{"compound": "VFeCoGe", "space_group": "F-43m", "method": "GGA-PBE", "cell volume (16 atoms) [Å³]": 189.6}
{"compound": "C1 Si1 Sn1", "space_group": "P-3m1", "method": "GGA-PBEsol", "cell volume V (Z = 2) [Å³]": 103.4, "volume per atom [Å³]": 17.24}